First-principles data

crystal  space group  functional  result
SrGeV2O8  P-3  r2SCAN meta-GGA  gap slope with pressure -24.4 meV/GPa; calculated gap slope with log volume 0.78 eV; calculated least direct gap slope with log volume -1.92 eV; hydrostatic bulk modulus 32.2 GPa
tetragonal Be2GeSiN4  I-4  r2SCAN meta-GGA  elastic constant (C11) 363 GPa; elastic constant (C12) 145 GPa; elastic constant (C13) 151 GPa; elastic constant (C33) 390 GPa; elastic constant (C44) 229 GPa; elastic constant (C66) 221 GPa